{"compound": "half-Heusler TiPtGe", "space_group": "F-43m", "system": "element: Ge", "method": "PBEsol, harmonic, at constant volume", "harmonic lattice specific heat at 298 K computed with the PBEsol functional [J/(mol K)]": 69.3}
{"compound": "potassium barium aluminum fluoride (KBaAlF6)", "space_group": "P3m1", "method": "PBEsol, harmonic, at constant volume", "harmonic lattice specific heat at 298 K computed with the PBEsol functional [J/(mol K)]": 190.8}
{"compound": "2H-lead iodide (PbI2)", "method": "PBEsol, harmonic, at constant volume", "harmonic lattice specific heat at 298 K computed with the PBEsol functional [J/(mol K)]": 74.1, "experimental value": "heat capacity 77.6 J/(mol K) (298.15 K)"}
{"compound": "CsLa2CuTeS3", "space_group": "Cmcm", "system": "element: Cu", "method": "PBEsol, harmonic, at constant volume", "harmonic lattice specific heat at 298 K computed with the PBEsol functional [J/(mol K)]": 189.6}